Computed values

CsPaF6 (#148) by DFT (r2SCAN) -> shortest Pa–F bond length 2.10 Å, shortest Cs–F bond length 3.10 Å
orthorhombic LaGaO3 (Pnma), on the r2SCAN structure by G0W0 from r2SCAN, plus r2SCAN's shift by spin-orbit coupling -> calculated min. direct gap 5.97 eV; vs experiment: band gap 4.4 eV (orthorhombic perovskite)
Ca3BN3 (#176), absolute temperature 300 K by DFT (r2SCAN) -> frequency below which phonons contribute 50% of κ_L in 100 nm grains 114 cm⁻¹, frequency below which phonons contribute 90% of κ_L in 100 nm grains 260 cm⁻¹
Zr2B (R3m) by DFT (r2SCAN) -> width of the hyperbolic region 0.00 eV, average interband ε₂ between 800 and 2500 nm 44
Sr3Cu2Ge4 (#12) by DFT (r2SCAN) (remark: metallic, and in good metals electrons carry most of the heat) -> bulk modulus divided by modulus of rigidity 1.48, longitudinal wave velocity 4.56 km/s, transverse speed of sound 2.72 km/s, average sound velocity 3.01 km/s, Debye characteristic temperature 312 K, minimum lattice contribution to the thermal conductivity 0.67 W m⁻¹ K⁻¹
ordered Sc0.5In0.5YN2 (#8) by DFT (PBEsol) (remark: doubtful) -> average electronic part of the relative permittivity 9.521, orientationally averaged refractive index in the long-wavelength limit 3.086
Li2ZrO3 (#15) by DFT (r2SCAN) -> mean atomic volume 11.9 Å³/atom
CaCdPb (P-62m) by HSE06 + SOC -> Seebeck coefficient α at room temperature without doping -29 μV/K, Seebeck coefficient α at 600 K without doping -49 μV/K, Seebeck coefficient α at 900 K without doping -58 μV/K
CsMo(SO4)2 (P-3) by r2SCAN+U -> basal-plane hole effective mass 12 m_0
ZrNbP (#62), (210)-oriented surface, terminated by P over Zr by DFT (r2SCAN) -> WF 3.89 eV
PaMnGe (C2/m) by DFT (r2SCAN) -> mean atomic volume 18.0 Å³/atom
BaHf0.5Ti0.5O3/Ba0.5Sr0.5Zr0.5Sn0.5O3 heterostructure (substrate: BaHf0.5Ti0.5O3(001)) by a dielectric-dependent hybrid + SOC -> valence-band offset (BaHf0.5Ti0.5O3 minus Ba0.5Sr0.5Zr0.5Sn0.5O3) 0.519 eV, calculated energy gap of BaHf0.5Ti0.5O3 4.217 eV, calculated energy gap of Ba0.5Sr0.5Zr0.5Sn0.5O3 6.644 eV
Ti3Co4In (#166) by DFT (r2SCAN) -> DOS at E_F 0.29 per eV per atom
Y4GeSe2 (#63) by r2SCAN+rVV10 -> shortest Y–Se bond length 2.77 Å, shortest Y–Ge bond length 2.86 Å
VPd5Pt5 (#1) by DFT (r2SCAN) -> saturation magnetisation μ_0M_s 0.001 T, spin polarization at E_F -27 %
FrLiZnTe2 (#119) by hybrid DFT (HSE06) -> calculated band gap 2.29 eV
LiTlNiF6 (P42nm) by r2SCAN+U -> mean atomic volume 12.3 Å³/atom
TaFe4Au (#216) by DFT (r2SCAN) -> enthalpy of formation -0.02 eV atom⁻¹
Ba2Sn3S8 (#12), absolute temperature 300 K by r2SCAN+rVV10 -> percentage ratio of third-order to harmonic forces under classical thermal sampling 19, Γ_4ph as a percentage of Γ_total for heat-carrying phonons 5, percentage contribution of tunneling to thermal conductivity 8
Mo (Im-3m) by DFT (LDA) -> elastic modulus C33 518 GPa, elastic modulus C44 108 GPa, elastic modulus C66 108 GPa; vs experiment: C44 109.2 GPa (single crystal, 273 K)
Cs2LiVO4 (#36) by DFT (r2SCAN) -> highest polar LO phonon frequency 887 cm⁻¹
AgTiF6 (P-1) by DFT (r2SCAN) -> mean onsite force constant of the silver atoms 201 N/m, mean onsite force constant of the titanium atoms 448 N/m, mean onsite force constant of the fluorine atoms 124 N/m
AgCuScF6 (C2/c) by r2SCAN+U -> magnetic moment at the Cu site 0.80 μB
Hf2Fe6B (#225) by DFT (r2SCAN) -> mean density of states in a window of roughly ±0.2 eV centred on E_F 1.212 states/eV per atom, spin polarization near E_F -85.95 %, largest local spin magnetic moment μ_spin 1.848 μB
BaPdGe3 (#107), P = 0.5 GPa by r2SCAN-L -> mean density of states in a window of roughly ±0.2 eV centred on E_F 0.412 states/eV per atom
KCaBO3 (#15) by r2SCAN0 -> calculated min. direct gap 6.31 eV, density ρ 2.88 g cm⁻³, energy above the convex hull of competing phases -13 meV atom⁻¹
Cs3Au2I (#15) by hybrid DFT (HSE06) -> calculated band gap 3.39 eV
YScTa2Ge2 (P4mm) by DFT (r2SCAN) -> Im ε_inter at ħω = 0.5 eV 26, Im ε_inter at ħω = 0.75 eV 22, Im ε_inter at ħω = 1 eV 17, Im ε_inter at ħω = 1.25 eV 18, Im ε_inter at ħω = 1.5 eV 19, Im ε_inter at ħω = 2 eV 19
ZnAl2Se3S (Cm) by DFT (PBEsol) -> K_0 50 GPa
CsSnSe2S (P-1), at 300 K by r2SCAN+rVV10 -> median mean free path of heat carriers 17 nm, median speed of heat-carrying phonons 1.6 km/s, median relaxation time τ of the heat carriers 10 ps
wesselsite (SrCuSi4O10) by r2SCAN+U -> saturation magnetisation μ_0M_s 0.055 T
Zn2ZrN2 (#164), same cell size and shape as Mg2ZrN2 by DFT (PBEsol) -> lowest Γ-point phonon frequency excluding acoustic modes (imaginary reported as negative) -36.21 cm⁻¹